Computed values

1. TiW in #129: PBEsol frequency of the lowest Γ-point optical mode (negative values denote imaginary frequencies) 126.8 cm⁻¹, orientation-averaged linear thermal expansion coefficient αL(300 K) 5.891 ×10⁻⁶ K⁻¹, thermodynamic Grüneisen parameter γth at 300 K 1.275, heat capacity at constant pressure (300 K) 49.38 J/(mol K), entropy at 298.15 K 66.80 J/(mol K)
2. Sr2CuPd3P4 in #115, -3% biaxial strain in the (001) plane: PBEsol+DMFT Sommerfeld parameter γ 7.40 mJ/(mol K²)
3. a-Al2O3-HfO2 (molar ratio 41.8:58.2): r2SCAN+rVV10 (remark: a learned potential made the glass) vibrational entropy S_vib at 300 K 1.94 k_B per atom, zero-point vibrational energy 80.6 meV/atom
4. Sc4NbV3Si4 in I-42m: PBEsol+DMFT Sommerfeld parameter γ 47.35 mJ/(mol K²)